With r2SCAN+rVV10, we obtain for WMo3Te4Se4 [P3m1] a ΔE_hull of 52 meV atom⁻¹, a cohesive energy of 4.38 eV per atom, a crystallographic density Dx of 7.80 g/cc and a formation enthalpy with spin-orbit coupling of -0.433 eV per atom. Calculations on BiSc₂La₂Sb [#107] with r2SCAN+rVV10 yield a nearest-neighbour Sc–Sb distance of 3.06 Å, a nearest-neighbour Sc–Bi distance of 3.13 Å, a nearest-neighbour La–Sb distance of 3.32 Å and a nearest-neighbour La–Bi distance of 3.33 Å. Calculations on Co₃Dy₂Si₅ [#72] with r2SCAN meta-GGA yield a net magnetisation without the 4f contribution of 0.61 μB per formula unit, a magnetization excluding 4f moments of 0.049 T and a percentage spin polarisation at EF without 4f moments of -8. Calculations on InPt₆Ba₂Si [#12] with r2SCAN meta-GGA yield a principal component of the electric field gradient at the barium site of 3.43 ×10²¹ V/m², an asymmetry parameter of the electric field gradient at Ba of 0.38, a modulus of the barium nuclear quadrupole coupling e²Qq/h of 19.6 MHz, a highest nuclear quadrupole resonance frequency of barium of 10.0 MHz, a principal component of the electric field gradient at the indium site of -22.4 ×10²¹ V/m² and an asymmetry parameter of the electric field gradient at In of 0.30. With r2SCAN meta-GGA, we obtain for L21 SnCuNi₂ (+3% uniaxial strain along [110]) a density of states within about 0.2 eV of the Fermi energy of 0.545 states/eV per atom, a mean Fermi speed of 6.033 10⁵ m/s, a strain energy of 1.346 meV atom⁻¹ and an applied uniaxial stress (σ > 0 for tension) of 1.207 GPa. With r2SCAN meta-GGA, we obtain for Ta2Fe5SiB2 [P4/mbm] a magnetic moment per atom of 0.00 μB per atom. With r2SCAN meta-GGA, we obtain for a (10-11) slab of Ni₉Mg₂La [#166] (terminated by half a plane of La over Ni) a perpendicular relaxation of the outermost lanthanum atoms away from the slab's central plane of -0.06 Å. With r2SCAN meta-GGA, we obtain for Y3Si2S8Br [C2/c] a ΔE_hull of 17 meV atom⁻¹, a cohesive energy of 5.00 eV per atom and a crystallographic density Dx of 3.53 g/cc. With r2SCAN meta-GGA, we obtain for Mg₂BaSi₂O₇ [#15] a ΔE_hull of 3 meV atom⁻¹, a cohesive energy of 6.04 eV per atom and a crystallographic density Dx of 3.72 g/cc. Calculations on ScSbF₆ [#33] with r2SCAN+rVV10 yield a volume per atom of 15.0 Å³/atom. With HSE06+SOC, we obtain for Nb₃SnS₆ [#182] a Seebeck coefficient Sa of the undoped material at 300 K of 11 μV/K, a Seebeck coefficient Sa of the undoped material at 600 K of 22 μV/K, a Seebeck coefficient Sa of the undoped material at 900 K of 32 μV/K, a c-axis Seebeck coefficient αc (undoped, T = 300 K) of 24 μV/K, a c-axis Seebeck coefficient αc (undoped, T = 600 K) of 47 μV/K and a c-axis Seebeck coefficient αc (undoped, T = 900 K) of 70 μV/K. With r2SCAN+rVV10, we obtain for IrAg₂NaBr₈ [#2] a mean Bader charge on sodium atoms of 0.87 e, a mean Bader charge on silver atoms of 0.62 e, a mean Bader charge on iridium atoms of 0.73 e and a mean Bader charge on bromine atoms of -0.35 e.